At the r2SCAN+rVV10 level, monoclinic Ca6Bi2AsP in P21/c, No. 14 shows a F_vib(50 K) of 26 meV atom⁻¹, a F_vib(100 K) of 20 meV atom⁻¹, a F_vib(200 K) of -4 meV atom⁻¹, a F_vib(298 K) of -39 meV atom⁻¹, a F_vib(600 K) of -191 meV atom⁻¹ and a F_vib(1000 K) of -451 meV atom⁻¹.

At the r2SCAN+rVV10 level, rhombohedral acetamide (C2H5NO) shows a main component Vzz of the EFG tensor at O of -13.2 ×10²¹ V/m², an EFG asymmetry (O) of 0.57, an unsigned quadrupole coupling constant (QCC) of O of 8.16 MHz, a highest zero-field quadrupole resonance frequency of the O nuclei of 2.32 MHz, a main component Vzz of the EFG tensor at N of -5.43 ×10²¹ V/m² and an EFG asymmetry (N) of 0.40.

According to r2SCAN meta-GGA, monoclinic W2Rh2Pt intermetallic in C2/c, No. 15 has an interband contribution to ε2 at 3 eV of 28 and an interband contribution to ε2 at 5 eV of 12.

At the r2SCAN meta-GGA level, tetragonal barium magnesium platinum germanide BaMg2PtGe in I4mm, No. 107 shows a wavelength of the reflectance dip of 440 nm and a reflectivity at the bottom of the spectral dip of 49 %.